Calculated properties

With PBEsol, we obtain for PbBi2NiO6 (space group R3) a volume of the unit cell (hexagonal axes, Z = 3) of 408.3 Å³.